First-principles data

* Al2SbP [I-42d], Zn on Al's site: r²SCAN+rVV10, against HSE06's band edges Zn acceptor binding energy measured from the VBM 0.16 eV, ionisation energy of the defect's deepest level with respect to the closer band edge 0.16 eV